CoWP2 (P63/mmc) by DFT-r2SCAN → resistivity ρa at T = 300 K 32 micro-ohm cm, ρ (I ∥ c) at 300 K 20 micro-ohm cm
SnAgY (P63mc), v_{Sn} (q = 0) defect by r²SCAN+rVV10 → total magnetic moment change ΔM upon vacancy formation 0.00 μB
Ba6Y2W3O18 (R-3m) by DFT-r2SCAN → electron polaron coupling constant α 5.41, mean polar LO phonon energy 58 meV
SnIrNb6 (Pm-3), Pb_{Sn} defect, substituted fraction x = 1/4 by DFT-HSE06 (remark: doubtful: it includes the strain energy of another functional's geometry) → substitutional energy 1.18 eV
SnCdHgSe4 (I-4) by r²SCAN+rVV10 → ab-plane hole mass 0.61 mₑ, hole mass parallel to the c-axis 0.71 mₑ
TaWSe4 (P-6m2) by DFT-HSE06 → largest sphere-integrated Ta moment magnitude 0.36 μB
NbMo2Al (Fm-3m) by DFT-r2SCAN → shear modulus 55 GPa, Young's modulus 152 GPa
Sn2Zn3O7 (Cmc21) by DFT-HSE06 → ε_inf 4.12, refr. index 2.03, n_max − n_min 0.019, normal-incidence reflectivity from ε∞ 0.115, αel 16.2 Å³ per formula unit
Fe2MnGe3 (Cmmm) by DFT-r2SCAN → Ge 4p orbital occupancy per atom 2.9, mean energy of the filled germanium 4p states measured from the Fermi level -3.98 eV
SiB3 (Imma) by DFT-r2SCAN → αV/3 at 300 K 3.6 ppm/°C, average linear thermal expansion coefficient between 300 and 1000 K 5.8 ppm/°C, coefficient of thermal expansion at 300 K in the full quasiharmonic approximation 3.7 ppm/°C, Gruneisen constant at 300 K 0.80, isochoric temperature derivative of pressure at 300 K 1.7 MPa/K, relative volume increase due to zero-point motion 1.01 % of volume
Na3Ca2YbBiSb2 (Amm2) by r²SCAN+rVV10 → energy above the convex hull 28 meV/atom, E_coh per atom 2.91 eV/atom, mass density 4.99 g/cm3, ΔEf with SOC -0.870 eV/atom
C6H7IO3 (P21) by DFT-HSE06 → computed Eg 3.58 eV
Am2RaCs2O7 (I4/mmm) by DFT-r2SCAN → electron effective mass mn* (density of states) 19 mₑ, effective density of states in the conduction band at 300 K 2.1e+21 cm⁻³, gap to the next-higher conduction band in the same spin channel 0.00 eV, hole effective mass 5.4 mₑ, valence band DOS mass 11 mₑ, effective density of states at the valence band edge at 300 K 9e+20 cm⁻³
BaZnTiSe4 (P4/nbm) by r²SCAN+rVV10 (remark: without LO-TO splitting) → top zone-centre optical mode 354 cm^-1
PdCa2Na7(101) surface (P4/mmm) by DFT-r2SCAN → surface energy 0.36 J/m²
Zn3AuIrRhZr3 (P-6) by DFT-r2SCAN → computed Eg 0.00 eV